Computed values

* SnPdU (#194): HISS (remark: other calculations of this phase find no net moment) magnetic moment per formula unit 3.02 μB
* PdTaCu$_3$Te$_4$ (#111): r2SCAN magnetic moment per formula unit 0.00 μB
* Mo$_3$NaB$_8$ (#12): r2SCAN magnetic moment per formula unit 0.00 μB
* CuGeO3 (P42/nmc): r2SCAN+U+rVV10 magnetic moment per formula unit 0.00 μB
* CuCa$_2$N$_2$ (#139): r2SCAN (remark: the magnetic order is undecided) magnetic moment per formula unit 0.97 μB
* GaHf$_4$C$_3$ (#166): r2SCAN magnetic moment per formula unit 0.00 μB
* FeSb$_2$O$_6$ (#162): r2SCAN (remark: other calculations of this phase find no net moment) magnetic moment per formula unit 4.05 μB
* MnTiCaSrO$_6$ (#47): WC (remark: another spin order may be lower) magnetic moment per formula unit 3.0 μB
* MoPt2-type VPt2 (Immm): OFR2 magnetic moment per formula unit 0.00 μB
* FeCs$_2$Cl$_4$ (#62): r2SCAN+rVV10 (remark: the magnetic order is undecided) magnetic moment per formula unit 0.00 μB
* L12 Fe3Pt (Pm-3m): r2SCAN magnetic moment per formula unit 9.4 μB
* AlCuSm (#189): r2SCAN (remark: 4f moments left out) magnetic moment per formula unit 0.00 μB